Calculated properties

[r²SCAN+rVV10] rutile hafnium dioxide: net moment per formula unit = 0.00 μB
[r2SCAN] Sr5O3 (space group R-3m, No. 166): net moment per formula unit = 0.00 μB